MoCl3 in P63/mcm | r2SCAN+rVV10 | ΔE<sub>f</sub> -1.25 eV per atom; vs experiment: MoCl3 (α, C2/m): formation enthalpy -1.045 eV/atom (298.15 K)
iron(III) oxyhydroxide in P31m | r2SCAN+U | mass per unit volume 4.41 g/cc | energy above the lowest-energy combination of other phases 20 meV atom⁻¹; vs experiment: FeO(OH) (orthorhombic): density 4.28 g/cm³
LaAcAl2O6 in P4/mmm | HSE06 hybrid DFT | calculated minimum direct energy gap 5.26 eV | calculated band-gap energy (incl. SOC) 5.14 eV
Ga<sub>5</sub>CuSe<sub>8</sub> in P-4 | r2SCAN meta-GGA | net magnetic moment μ 0.00 μ_B/atom
KTlCl2 in P-3m1, (10-10) surface, 11.2 Å film | DFT (PBEsol) | surface energy γ 0.15 J m⁻²
Heusler SnPd<sub>2</sub>Gd, compare: structure | RPBE | V<sub>0</sub> (RPBE) 20.64 Å^3/atom | E<sub>form</sub> (GGA-RPBE) -0.801 eV per atom | largest atomic magnetic moment calculated with the RPBE functional 6.97 μB
PbEu<sub>2</sub> in Pnma | r2SCAN meta-GGA | mass per unit volume 8.29 g/cc | energy above the lowest-energy combination of other phases -61 meV atom⁻¹ | cohesion energy 3.08 eV per atom | density of states at the Fermi level 0.12 per eV per atom
AlCu<sub>3</sub>HfLu in P6<sub>3</sub>mc | r2SCAN, from the Fermi surface | ⟨ħω_p⟩ 3.30 eV
Hg3PoF6 in P1 | optB86b-vdW | calculated electronic band gap 2.18 eV
GaSbO3 in R3m | r2SCAN meta-GGA | calculated minimum direct energy gap 3.98 eV | calculated band-gap energy (incl. SOC) 3.24 eV
α-BiB3O6 in C2 | r2SCAN meta-GGA | highest piezoelectric coupling k² for thickness-longitudinal vibration 21.6 % | maximum longitudinal piezoelectric coefficient d<sub>33</sub> 39.2 pC/N | maximum longitudinal piezoelectric stress coefficient 1.12 C/m² | max. clamped-film piezoelectric constant e31,f 0.94 C/m² | maximum longitudinal piezoelectric voltage coefficient 560.2 mV m/N | maximum piezoelectric energy-harvesting FOM (e<sub>31</sub>,f)²/(ε_0ε_r) 10.9 GPa
FeNiIO<sub>6</sub> in P4<sub>2</sub>nm | r2SCAN+U | mass per unit volume 5.80 g/cc | energy above the lowest-energy combination of other phases -46 meV atom⁻¹